Calculated properties

r²SCAN+rVV10 run on Na3TaTe4 (I-43m, #217) finished: total magnetic moment per formula unit = 0.00 μB
HSE run on MoO3 (Cmcm, #63) finished: total spin moment per formula unit = 0.00 μB
GGA-PBE run on PtNi2Cu (P-6m2, #187) (remark: another spin order may be lower) finished: net magnetic moment = 1.33 μB per formula unit
r²SCAN+rVV10 run on La2H4Br (R-3m) finished: M_tot = 0.00 μB per formula unit
r²SCAN+rVV10 run on rock-salt YN finished: net magnetic moment = 0.00 μB/formula unit
BEEF-vdW run on inverse Heusler Fe2CoGa finished: magnetic moment = 5.75 μB per formula unit
r²SCAN+U run on CuMo4O12 (P-1, #2) finished: magnetic moment per formula unit = 0.00 μB
r²SCAN+rVV10 run on WSe2 (P31m) finished: magnetic moment per formula unit = 0.00 μB
SOGGA run on CuSc2CrO6 (C2/m, #12) (remark: another spin order may be lower) finished: magnetic moment = 1.10 μB/formula unit
r²SCAN+U run on spinel MgCo2O4 finished: magnetic moment = 0.00 μB per formula unit
r²SCAN run on BaPtSb (P213, #198) finished: magnetic moment per formula unit = 0.00 μB
BEEF-vdW run on CrNi5Cu2 (I4/mmm, #139) finished: total magnetic moment per formula unit = 1.82 μB